First-principles data

Crystal; Space group; Theory; Bulk modulus [GPa]
In4GaP4As; I-4m2, #119; PBEsol; 67